Computed values

Ba3HfTa2Se9 (space group P63/mmc) / r2SCAN+U / ΔE_f: -1.6 eV/atom
Rb2PbZnF6 (space group #225) / DFT (r2SCAN) / ΔE_f: -2.7 eV/atom
Cs2PoOF4 (space group #63) / DFT (r2SCAN) / ΔE_f: -2.5 eV/atom
CsSrNpBr6 (space group #163) / r2SCAN+U / ΔE_f: -2.1 eV/atom
Sr3Mg2P4 (space group #12) / vdW-DF-cx (remark: doubtful: it includes the strain energy of another functional's geometry) / ΔE_f: -1.0 eV/atom
Ba3Se2S (space group P-3m1) / r2SCAN+rVV10 / ΔE_f: -2.4 eV/atom
LaOBr (space group #129) / r2SCAN0 / ΔE_f: -3.4 eV/atom
Eu3Lu2Sb3O14 (space group #166) / DFT (r2SCAN) / ΔE_f: -2.7 eV/atom
K3UF7 (space group #88) / r2SCAN+U / ΔE_f: -3.5 eV/atom
Bi3OS3 (space group P63/m) / r2SCAN+rVV10 / ΔE_f: -0.5 eV/atom
Co5Cu2Ag7 (space group #123) / DFT (LDA) (remark: doubtful: it includes the strain energy of another functional's geometry) / ΔE_f: 0.4 eV/atom
ScAgZnAl (space group #216) / RPA@r2SCAN / ΔE_f: -0.3 eV/atom
Y3Mg3Ir2Zn (space group #189) / DFT (r2SCAN) / ΔE_f: -0.6 eV/atom
Pd2Se3 (space group #63) / r2SCAN+rVV10 / ΔE_f: -0.3 eV/atom
MnRh3Sb4 (space group Pm) / r2SCAN+rVV10 / ΔE_f: -0.4 eV/atom
NiTe (space group #166) / optB86b-vdW / ΔE_f: -0.2 eV/atom [experimental value: NiTe (P63/mmc): formation enthalpy = -38 kJ/mol, or -0.197 eV/atom (298 K)]